1. FeCoP in Pnma: r2SCAN energy given off on taking up solid S 0.82 eV per S atom, mass that the first step takes up as S 44.0 %